First-principles data

formula & space group & method & result \\
\hline
Hg3 Se2 Tl1 & C2/m & r2SCAN+rVV10 & Tl 6s projected DOS at the Fermi level (states/eV per Tl atom) 0.001; Tl 6p projected DOS at the Fermi level (states/eV per Tl atom) 0.004; Hg 5d projected DOS at the Fermi level (states/eV per Hg atom) 0.00; Se 4p projected DOS at the Fermi level (states/eV per Se atom) 0.003 \\
Ac2 C1 O5 & Cmcm & DFT-r2SCAN & electron DOS mass m_de 0.53 m_0; conduction-band effective DOS at room temperature 9.7e+18 per cm³; energy separation to the next conduction band 0.25 eV; effective mass of holes 1.8 m_0; valence-band density-of-states effective mass 3.2 m_0; 300 K effective density of valence-band states N_V 1.5e+20 per cm³ \\
TiRh6Ga & P4/mmm & DFT-r2SCAN & absorption cross section per unit volume of a small sphere in water from 400 to 700 nm 8.3 μm²/μm³; absorption cross section per unit volume of a small sphere in water from 700 to 1350 nm 2.6 μm²/μm³ \\
Cu1 Hg1 Mn1 Se4 Sn1 & I-4 & r2SCAN+rVV10 shifted to the HSE06 gap & refractive index in the long-wavelength limit 4.58; high-frequency dielectric constant ε_∞ 20.9; real refractive index (589 nm) 3.09; Δn (long-wavelength limit) 2.071; birefringence (λ = 589 nm) 0.438; direct absorption onset at α = 1 μm⁻¹ 0.51 eV \\